When monoclinic ThWO4(TeO3) (space group P2_1/c) is calculated with r2SCAN, the formation energy is -2.53 eV/atom.
When tetragonal CaPdPtGa2 (space group P4/nmm) is calculated with r2SCAN, the formation energy is -0.89 eV/atom.
We ran optPBE-vdW on hexagonal ScNiSi (space group P-62m) and found that its formation energy is -0.76 eV/atom.
When monoclinic GaAl2Te3 (space group C2/m) is calculated with r2SCAN (remark: doubtful: it includes the strain energy of another functional's geometry), the formation energy is -0.48 eV/atom.
When monoclinic K2HOCl (space group P2_1/m) is calculated with LDA (remark: doubtful: it includes the strain energy of another functional's geometry), the formation energy is -1.77 eV/atom.
When TaTiCo2Pt2Al2 (space group P2/m) (2 + 2 superlattice) is calculated with WC (remark: doubtful: it includes the strain energy of another functional's geometry), the formation energy is -0.56 eV/atom.
When monoclinic Zr4Cu3PdAl4 (space group P2/m) is calculated with optB88-vdW (remark: doubtful: it includes the strain energy of another functional's geometry), the formation energy is -0.48 eV/atom.
We ran r2SCAN on Y2CdGe2 (space group P4/mbm) and found that its formation energy is -0.82 eV/atom.
We ran HSE06 on cubic KB6 (space group Pm-3m) and found that its formation energy is 0.01 eV/atom.
We ran r2SCAN on cubic Nb2MoPt (space group Fm-3m) and found that its formation energy is -0.25 eV/atom.
When trigonal Cs2FeCuH6 (space group P-3m1) is calculated with r2SCAN, the formation energy is -0.15 eV/atom.
When orthorhombic Mg2Pd5In (space group Pbam) is calculated with r2SCAN, the formation energy is -0.66 eV/atom.